Calculated properties

Task: estimate the r2SCAN with HSE06 band edges result for a titanium interstitial in Cu₂TiSe₃ (C2/m) (at the defect's most favorable μ limit) (remark: further charges may be stable).
Answer: defect formation enthalpy with the Fermi energy at midgap 1.68 eV

Task: estimate the r2SCAN with HSE06 band edges result for In on Zn's site in ZnAl10O16 (R3m) (in the growth that favours it most).
Answer: defect formation enthalpy with the Fermi energy at midgap 0.46 eV